Computed values

CH4FMgNa3O7P2 [P21/m] | r2SCAN+rVV10 | shear modulus of elasticity 25.8 GPa | tensile modulus 67.0 GPa | lateral contraction ratio ν 0.30 | mass density 2.53 g/cc | K 53.8 GPa | Ranganathan–Ostoja-Starzewski anisotropy index 0.50
CmCr2B6 [Immm] | DFT (r2SCAN) | real part of the dielectric function at 633 nm 0.55 | ε″(633 nm) 17
K2LiTl3Cl6 [C2/m] | hybrid DFT (HSE06) | computed minimum direct band gap 4.45 eV | computed band-gap energy (incl. SOC) 4.04 eV | computed smallest same-k valence-to-conduction gap with SOC 4.26 eV
CsLiP2O6 [Fdd2] | DFT (r2SCAN) | energy above the convex hull 0.0 meV per atom | crystal binding energy relative to isolated atoms 5.07 eV per atom | mass density 3.24 g/cc
La2Ir3GaAl4 [P-4m2] | DFT (r2SCAN) | main component V_zz of the EFG tensor at La 5.98 ×10²¹ V/m² | EFG asymmetry (La) 0.73 | absolute value of the nuclear quadrupole coupling constant of lanthanum 29.8 MHz | position of the highest-frequency peak in the lanthanum NQR spectrum 6.02 MHz | main component V_zz of the EFG tensor at Ga -5.33 ×10²¹ V/m² | EFG asymmetry (Ga) 0.00
Cs2ThBr6 [Fm-3m] | hybrid DFT (HSE06) | electron effective mass 1.29 m₀
LaRuO4F [C2/m] | r2SCAN shifted to the HSE06 gap | index of refraction along b at a wavelength of 589 nm 1.92 | real part of the refractive index at 589 nm with the electric field 8° off the a axis 2.09 | refractive index approximately perpendicular to (001) at a wavelength of 589 nm 2.14
RbMnPaN3 [P21/m] | DFT (r2SCAN) | hole mass along the b-axis 0.42 m₀
calcium nitride fluoride (Ca2NF) [Fd-3m], (210) surface, Ca termination above Ca2N2F2, from the bulk band edges | hybrid DFT (HSE06) | VBM depth below vacuum 3.37 eV
Cd2SnSiP4 [I-4] | r2SCAN with spin–orbit coupling | intrinsic Seebeck coefficient along the a axis at 900 K -446 uV/K | intrinsic S_cc(900 K) -262 uV/K
C15H17N3O3 [P-1] | r2SCAN with spin–orbit coupling | spin splitting of the valence band 0.00 meV | valence-band linear Rashba/Dresselhaus spin-splitting coefficient 0.00 eV Å | conduction-band spin splitting 0.00 meV | conduction-band spin-splitting coefficient α 0.00 eV Å
Sr2Ag3Ga [Pmm2] | DFT (r2SCAN) | C11 39.2 GPa | C12 30.4 GPa | C13 30.3 GPa | C22 78.1 GPa | C23 50.3 GPa | C33 76.2 GPa
RbKCl2 [Fm-3m] | AFQMC | cell volume per atom 27.8 Å³ per atom
Ba8NiNb7O28 [Cm] | HSEsol | heat of formation -2.75 eV per atom
BaGa(BO3)F2 [P63/m], holes | HSE06 with spin–orbit coupling | peak relaxation-time-normalized power factor at 300 K 23 ×10¹⁰ W/(m K² s) | peak relaxation-time-normalized power factor at 600 K 30 ×10¹⁰ W/(m K² s) | peak relaxation-time-normalized power factor at 900 K 30 ×10¹⁰ W/(m K² s)
CsKNaSb [P-3m1] | r2SCAN+rVV10 | one-dimensional r.m.s. amplitude of vibration of cesium atoms at 298 K 0.170 Å | one-dimensional r.m.s. amplitude of vibration of potassium atoms at 298 K 0.173 Å | one-dimensional r.m.s. amplitude of vibration of sodium atoms at 298 K 0.178 Å | one-dimensional r.m.s. amplitude of vibration of antimony atoms at 298 K 0.137 Å
Tl6OsF12 [P-1] | DFT (r2SCAN) | magnetic moment per atom 0.11 μ_B/atom
BaCdPF [P63mc] | DFT (r2SCAN) | heat of formation -1.96 eV per atom
dithallium tritelluride (Tl2Te3) [C2/c], holes | r2SCAN with spin–orbit coupling (remark: The undoped crystal's own electrons and holes change the coefficient by 10 μV/K or more up to 10¹⁸ per cm³ at 600 K and up to 10¹⁹ at 900 K, and the second set's often at heavier doping and lower temperature too. Those values, of which some even have their sign reversed, hang on the gap, and on giving electrons and holes the same relaxation time. r2SCAN usually makes a gap too narrow. HSE06 gives these bands a gap of 0.68 eV) | peak relaxation-time-normalized power factor at 300 K 19 ×10¹⁰ W/(m K² s) | peak relaxation-time-normalized power factor at 600 K 36 ×10¹⁰ W/(m K² s) | peak relaxation-time-normalized power factor at 900 K 45 ×10¹⁰ W/(m K² s)
EuSn3I8 [R-3m] | r2SCAN+rVV10 | N_V (300 K) 3.6e+20 cm^-3 | valence-band separation E_v1 − E_v2 within the VBM spin channel 0.00 eV | magnitude of the VBM offset between spin channels 1.67 eV
Li2O2 [P-62m], interstitial H | hybrid DFT (HSE06) (remark: further charges may be stable) | (1−/1+) CTL above the VBM 0.71 eV | (1−/1+) CTL below the CBM 3.52 eV
C4H4O4N2 [P21/c] | hybrid DFT (HSE06) | computed minimum direct band gap 2.84 eV | computed band-gap energy (incl. SOC) 2.84 eV
Li2Mn3GaO8 [C2/m] | hybrid DFT (HSE06) | computed VBM–CBM gap 2.29 eV
NaAu4Ga2 [P21/c] | DFT (r2SCAN) | main component V_zz of the EFG tensor at Na -0.31 ×10²¹ V/m² | EFG asymmetry (Na) 0.56 | absolute value of the nuclear quadrupole coupling constant of sodium 0.792 MHz | position of the highest-frequency peak in the sodium NQR spectrum 0.416 MHz
Na2LiRuF6 [P21/c] | DFT (r2SCAN) | Li–F nearest-neighbor distance 1.98 Å | Ru–F nearest-neighbor distance 1.98 Å | Na–F nearest-neighbor distance 2.28 Å
AgYTe2 [R3m] | RPA@r2SCAN | heat of formation -0.81 eV per atom
TiIr3Ga2 [Cmmm] | DFT (r2SCAN) | magnetic moment per atom 0.16 μ_B/atom
Na3In2RhO6 [C2/m] | DFT (r2SCAN) | energy above the convex hull 9 meV per atom | crystal binding energy relative to isolated atoms 4.24 eV per atom | mass density 5.82 g/cc
amorphous 75.7ZrO2–10.7Lu2O3–7.7La2O3–5.9HfO2 (mol%) | r2SCAN+rVV10 (remark: a learned potential made the glass; this method failed its lab check; its conductivities tend to be low) | thermal conductivity at 100 K from Allen-Feldman theory 0.428 W m⁻¹ K⁻¹ | thermal conductivity at 150 K from Allen-Feldman theory 0.597 W m⁻¹ K⁻¹ | thermal conductivity at 200 K from Allen-Feldman theory 0.717 W m⁻¹ K⁻¹ | thermal conductivity at 250 K from Allen-Feldman theory 0.800 W m⁻¹ K⁻¹ | thermal conductivity at 400 K from Allen-Feldman theory 0.929 W m⁻¹ K⁻¹ | thermal conductivity at 500 K from Allen-Feldman theory 0.967 W m⁻¹ K⁻¹
ScIn2 [P6/mmm] | DFT (PBEsol) | density of states within about 0.2 eV of the Fermi energy 0.477 states/eV per atom | mean Fermi speed 4.882 10⁵ m/s | intraband plasma frequency ω_p (isotropic average) 4.277 eV | in-plane Drude plasma frequency 3.747 eV | ω_p ∥ c 5.178 eV | orientation-averaged ρλ product 17.30 10⁻¹⁶ Ω m²
LiLa4AlO8 [Cmmm] | DFT (r2SCAN) | mass density 6.57 g/cc | energy relative to competing phases 9 meV per atom | crystal binding energy relative to isolated atoms 6.59 eV per atom
Y3BiO7 [P-1], H_i, in equilibrium with the phases into which the crystal would decompose | r2SCAN with HSE06 band edges (remark: further charges may be stable) | formation energy (charge -1, Fermi level at VBM) 3.02 eV